Formula, Symmetry, Theory, Photon energy at which the direct absorption coefficient reaches 1 μm⁻¹ [eV], Theoretical excess of the optical onset over the energy gap [eV], Photon energy at which the direct absorption coefficient reaches 10 μm⁻¹ [eV], 589 nm absorption coefficient due to k-conserving transitions [per μm], Limiting efficiency of a 0.5-micrometre-thick solar cell based on the direct absorption spectrum [%]
TaO2F5, "Imm2, orthorhombic", r²SCAN+rVV10 shifted to the HSE06 gap, 4.86, 0.00, 8.29, 0.00, 0.0
rubidium tetrabromozincate, "P21/c, monoclinic", r²SCAN+rVV10 shifted to the HSE06 gap, 5.13, 0.07, 5.80, 0.00, 0.0
RbPoO3H, "P-1, triclinic", r²SCAN shifted to the HSE06 gap, 4.97, 0.54, 5.25, 0.00, 0.0
Hg4BiS2Cl5, "P21, monoclinic", r²SCAN+rVV10 shifted to the HSE06 gap, 3.36, 0.10, 3.64, 0.00, 2.0
CrS2IO8, C2/m, r²SCAN+U shifted to the HSE06 gap, 3.20, 0.23, 5.08, 0.00, 2.6
Mn2TlRb2Cl7, "I4/mmm, tetragonal", r²SCAN+U+rVV10 shifted to the HSE06 gap, 5.45, 0.08, 5.65, 0.00, 0.0
K6HBr3Cl2, "C2/m, monoclinic", r²SCAN+rVV10 shifted to the HSE06 gap, 5.18, 0.15, 5.33, 0.00, 0.0
osmium trioxide difluoride, "P21/c, monoclinic", r²SCAN+rVV10 shifted to the HSE06 gap, 3.91, 0.13, 4.13, 0.00, 0.1